Calculated properties

monoclinic Cs2BaCaZnSe4 [Cm] (+2% (010) biaxial strain) was studied in r2SCAN, where its volume equals 38 Å³ per atom.